Calculated properties

r²SCAN+rVV10 shifted to the HSE06 gap run on Rb2KIrCl6 [P-3m1] finished: absorption threshold for vertical transitions at α = 1 μm⁻¹ = 3.93 eV, calculated absorption onset relative to the band gap = 0.31 eV, absorption threshold for vertical transitions at α = 10 μm⁻¹ = 5.59 eV, direct absorption coefficient at 589 nm = 0.00 per μm, ideal solar cell efficiency η (thickness L = 0.5 μm, direct absorption) = 0.2 %
r²SCAN+U run on Rb2ZnPu3O12 [P-1] finished: electric field gradient Vzz at Rb = -0.40 ×10²¹ V/m², EFG asymmetry parameter η at the Rb site = 0.72, magnitude of e²qQ/h at the Rb site = 1.31 MHz, highest NQR transition frequency for Rb = 0.707 MHz, electric field gradient Vzz at Zn = -1.52 ×10²¹ V/m², EFG asymmetry parameter η at the Zn site = 0.71